Simulation summary

| compound | symmetry | method | r2SCAN gap with the coupling [eV] |
|---|---|---|---|
| Sr3Y2UN6 | C2/m, no. 12 | r²SCAN with spin–orbit coupling | 1.42 |
| Ta2Ni3Se8 | Pbam, no. 55 | r²SCAN with spin–orbit coupling | 0.55 |
| Sr2NiZrO6 | Fm-3m, no. 225 | r²SCAN with spin–orbit coupling | 1.07 |
| CaMgPBr | R-3m, no. 166 | r²SCAN with spin–orbit coupling | 2.41 |